crystal & space group & case & theory & remark & result & measured \\
\hline
InCaSr2N & #123 & - & r2SCAN+rVV10 & - & Re(ε) at 633 nm 3.9; imaginary dielectric function ε2(633 nm) 5.5 & - \\
Ba2GaNbO6 & Fm-3m & N on O's site & r2SCAN with HSE06 band edges & - & trap level Et − Ev (+/0) 1.46 eV; trap depth Ec − Et (+/0) 3.35 eV; trap level Et − Ev (0/-) 1.72 eV; trap depth Ec − Et (0/-) 3.09 eV & - \\
IrTi2 & #140 & in the Zr2Ir lattice & LDA (VWN) & - & density of states N(E) averaged over approximately EF ± 0.2 eV 1.359 states/eV per atom & - \\
Mn2LaC3 & #63 & - & DFT (r2SCAN) & - & ρλ along the worst axis 162 ×10⁻¹⁶ Ω m² & - \\
Pd4RhBa2Sb3 & #115 & 121Sb Mössbauer effect & DFT (r2SCAN) & - & site-averaged isomer shift δIS (rel. to InSb) 0.89 mm/s & - \\
SnGe5N8 & F-43m & +0.8% biaxial strain in the (001) plane & DFT (LDA) & - & cell volume per atom 10.2 Å^3/atom & - \\
MgGeN2 & #122 & point defect Ge_i & r2SCAN with HSE06 band edges & further charges may be stable & trap level Et − Ev (2+/+) 2.69 eV; trap depth Ec − Et (2+/+) 1.27 eV & - \\
C15H11CrNO3 & #2 & - & r2SCAN+rVV10 & - & cell volume per atom 10.0 Å^3/atom & - \\
PtZr2HfTe8 & #156 & - & optB86b-vdW & - & density of states N(E) averaged over approximately EF ± 0.4 eV 0.286 states/eV per atom & - \\
Al3Nb3C & #227 & - & DFT (r2SCAN) & - & energy below which phonons contribute half of the electrical resistivity at 77 K 19 meV & - \\
AlN & #136 & point defect V_N, optimal growth conditions for forming the defect & r2SCAN with HSE06 band edges & - & formation energy ΔEf with the Fermi level at the center of the bandgap 1.55 eV & - \\
TiZr3O8 & #121 & point defect Mn_Zr, 4d site at (0, 0.5, 0.25) & r2SCAN with HSE06 band edges & - & unpaired-electron count n_unp at a net charge of +3 0.00; unpaired-electron count n_unp at a net charge of +2 1; unpaired-electron count n_unp at a net charge of +1 2; unpaired-electron count n_unp at a net charge of 0 3; unpaired-electron count n_unp at a net charge of -1 4; unpaired-electron count n_unp at a net charge of -2 5 & - \\
corundum-type Ti2O3 & R-3c & - & DFT-PBEsol & - & ΔEf -3.00 eV per atom & formation enthalpy -367 kcal/mol (298 K) \\
InF & #39 & - & r2SCAN+rVV10 & - & ΔEf -1.82 eV per atom & - \\
non-crystalline TiO2–ZrO2–La2O3 (54.9 mol% TiO2, 35.2 mol% ZrO2, 9.9 mol% La2O3) & - & - & r2SCAN+rVV10 & a learned potential made the glass; this method failed its lab check; its conductivities tend to be low & harmonic (Allen-Feldman) thermal conductivity at 600 K 1.15 W/(m·K) & - \\
sillenite Bi12GeO20 & - & point defect Ni_i & r2SCAN, against HSE06's band edges & - & donor ionisation energy (EC − ED) 1.09 eV; deepest defect transition level, from the nearer of the VBM and CBM 1.36 eV; acceptor level above the VBM 3.24 eV & - \\
Co3FeSc2 & #166 & point defect Ti_Sc, substituted fraction x = 1/8 & PBEsol+DMFT & - & largest long-lived d-shell local moment in the paramagnetic state 1.437 μB; largest instantaneous d-electron local moment 2.174 μB & - \\
VW & Fd-3m & - & HISS+SOC & - & cell volume per atom 14.4 Å^3/atom & - \\
Mg2CaAsP & #156 & - & DFT (r2SCAN) & - & Raman shift of the strongest line 138 cm-1; percent area of the most intense Raman band 33; scattering efficiency of the strongest Raman line 380 ×10⁻⁹ per cm per sr; Raman efficiency (total) 1100 ×10⁻⁹ per cm per sr; Tr(ε∞)/3 7.34 & - \\
orthorhombic SiS2 & - & point defect Cr_Si & r2SCAN+rVV10 with HSE06 band edges & - & full width at half maximum of the emission band at room temperature for electron capture at charge 0 0.31 eV & - \\
V2HfC2N & #156 & in the HfTi2C2N lattice & DFT (r2SCAN) & - & (ρλ)_c 42.83 10⁻¹⁶ Ω m² & - \\
(001) scheelite-type CaSeO4 surface & - & terminated by 2 O over CaSe, from the bulk band edges & DFT (r2SCAN) & - & CBM depth below vacuum 3.65 eV & - \\
hexagonal Ti3Al (10-10)/rhombohedral Bi2Se3 (0001) interface & - & - & r2SCAN+rVV10 & this method failed a lab check: work of separation & ideal work of separation 2.50 J m⁻² & - \\
NaSn2(AsO4)3 & R-3c & - & DFT (r2SCAN) & - & electron density-of-states effective mass 0.35 mₑ; NC (300 K) 5.3e+18 cm⁻³; energy offset of the second conduction band from the first 1.76 eV; hole mass 2.3 mₑ; valence-band density-of-states effective mass 2.6 mₑ; valence band effective density of states Nv at room temperature 1e+20 cm⁻³ & - \\